compound	symmetry	system	functional	remark	total magnetic moment per atom [μ_B/atom]	observed
trigonal Fe$_8$RuNi	P3m1	-	DFT (r2SCAN)	-	2.28	-
monoclinic K$_2$PbNpCl$_8$	P2/m	-	r2SCAN+U	-	0.25	-
orthorhombic VMnIrRh	Pmmm	biaxially strained by +4.5% in the (001) plane	optB88-vdW	doubtful	0.38	-
BaSrZrNbO6	P4mm	-	DFT (r2SCAN)	-	0.00	-
MgCoGa	I4mm	on the lattice of MgRuGa	PBEsol+SOC	-	0.22	-
tetragonal Ba(O$_2$)$_5$	P4/mcc	-	r2SCAN+rVV10	-	0.00	-
HgNi5Br12	C2/m	-	r2SCAN+U+rVV10	-	0.11	-
orthorhombic dibarium silicide (Ba$_2$Si)	Pnma	-	DFT (r2SCAN)	-	0.00	-
triclinic Sr$_3$Cu$_2$Mo$_4$O$_{16}$	P-1	-	r2SCAN+U	-	0.00	-
tetragonal FeNi$_9$Cu$_2$	P4/mmm	under uniaxial strain of +1.2% in the [001] direction	DFT (PBEsol)	-	0.61	-
PtNiCu2	P4mm	-	rVV10	doubtful	0.09	-
RbSb2Se4	P-1	-	DFT (r2SCAN)	-	0.00	-
orthorhombic Cu$_8$RuV$_7$O$_{32}$	Cmm2	-	r2SCAN+U+rVV10	the magnetic order is undecided	0.06	-
tetragonal Eu$_2$CuTe$_4$	P-4m2	-	r2SCAN+rVV10	-	1.92	-
orthorhombic MnFeCo$_6$Ga$_4$	Cmmm	m/n superlattice, m = 1, n = 1	DFT (LDA)	-	0.78	-
orthorhombic Mn$_5$Si	Cmmm	-	DFT (r2SCAN)	-	0.35	-
orthorhombic GdAl$_4$	Imma	-	DFT (r2SCAN)	-	0.00	-
orthorhombic Ba$_4$Al$_3$Si	Pmm2	-	DFT (r2SCAN)	-	0.00	-
tetragonal MgVNi$_2$	P4/mmm	-	DFT (r2SCAN)	-	0.00	-
tetragonal CuAuO$_2$	I4$_1$22	-	DFT (r2SCAN)	-	0.02	-
half-Heusler DyPtBi	-	-	hybrid DFT (HSE06)	-	1.67	-
trigonal LaTiSbO$_6$	P312	-	DFT (r2SCAN)	-	0.00	-
hexagonal Mo$_2$Co$_3$Ga	P6$_3$/mmc	-	DFT (r2SCAN)	-	1.02	-
simple cubic tin	-	-	DFT (r2SCAN)	-	0.00	-
C10H24Cu2N4O8	P-1	at 2 GPa	r2SCAN+D3(BJ)+SOC	not the ground state	0.04	-
monoclinic ZrTiVO$_6$	P2$_1$/c	-	r2SCAN+U	-	0.00	-
orthorhombic Zr$_6$Cr$_3$Ir$_2$Au	Cmmm	-	r2SCAN+rVV10	-	0.28	-
hexagonal La$_{16}$Al$_{13}$	P-62m	-	DFT (r2SCAN)	-	0.01	-
monoclinic Mn$_2$Pt$_3$Ni$_3$	Cm	-	DFT (r2SCAN)	not the ground state	1.33	-
Ta2WFe	P4/mmm	spins ferromagnetic	hybrid DFT (HSE06)	-	0.28	-
orthorhombic CoPt	Pmma	-	DFT (r2SCAN)	-	1.28	CoPt (L1_0, P4/mmm): saturation moment per atom = 0.95 μB (sample only partially ordered, neutron diffraction)
YZrZn4	F-43m	-	DFT (r2SCAN)	-	0.31	-